Y₂CuGa (#225) by r²SCAN -> energy above the convex hull 44 meV per atom, cohesive energy 4.20 eV/atom, N(EF) 0.57 per eV per atom, bare linear specific-heat coefficient γb 5.36 mJ/(mol K²), volumetric mass density 5.88 g/cm3
Mg₂Ti₃VS₈ (#8) by r²SCAN -> energy above the convex hull 57 meV per atom, cohesive energy 4.81 eV/atom, N(EF) 0.19 per eV per atom, bare linear specific-heat coefficient γb 6.3 mJ/(mol K²), volumetric mass density 3.02 g/cm3
Ag3TiF8 (C222) by r²SCAN -> energy above the convex hull 73 meV per atom, cohesive energy 3.90 eV/atom, N(EF) 0.40 per eV per atom, bare linear specific-heat coefficient γb 11.3 mJ/(mol K²), volumetric mass density 4.21 g/cm3
La₂Cu₃ZnAl₄ (#115) by r²SCAN -> energy above the convex hull 31 meV per atom, cohesive energy 3.97 eV/atom, N(EF) 0.52 per eV per atom, bare linear specific-heat coefficient γb 12.4 mJ/(mol K²), volumetric mass density 5.61 g/cm3
Y₂Ir₅B₄ (#69) by r²SCAN -> energy above the convex hull 0.0 meV per atom, cohesive energy 7.06 eV/atom, N(EF) 0.28 per eV per atom, bare linear specific-heat coefficient γb 7.4 mJ/(mol K²), volumetric mass density 12.97 g/cm3, formation energy with SOC -0.810 eV/atom
Rh5Pt (Cmmm) by r²SCAN -> energy above the convex hull 0.0 meV per atom, cohesive energy 5.50 eV/atom, N(EF) 1.35 per eV per atom, bare linear specific-heat coefficient γb 19.08 mJ/(mol K²), volumetric mass density 14.05 g/cm3, formation energy with SOC -0.019 eV/atom
MgNi₅P (#123) by r²SCAN -> energy above the convex hull 64 meV per atom, cohesive energy 4.35 eV/atom, N(EF) 0.60 per eV per atom, bare linear specific-heat coefficient γb 9.94 mJ/(mol K²), volumetric mass density 7.11 g/cm3
MgZn₄Sn (#216) by r²SCAN -> energy above the convex hull 126 meV per atom, cohesive energy 1.77 eV/atom, N(EF) 0.32 per eV per atom, bare linear specific-heat coefficient γb 4.56 mJ/(mol K²), volumetric mass density 6.44 g/cm3, formation energy with SOC 0.040 eV/atom